First-principles data

Sc₃C₂ [P-3m1] / r²SCAN+rVV10 / density: 3.32 g/cm³
Y₂Ir₅InSi₂ [P4/mbm] / DFT (r2SCAN) / resistivity times mean free path along worst axis: 72.9 ×10⁻¹⁶ Ω m²
CeS₂I₂ [C2/m] / r²SCAN+rVV10 / energy above hull: 20 meV/atom / cohesive energy: 3.97 eV/atom / density: 4.34 g/cm³ / formation energy with spin-orbit coupling: -1.283 eV/atom
K₄Nb₂S₁₁ [Pca2₁] / RPBE / calculated band gap: 1.50 eV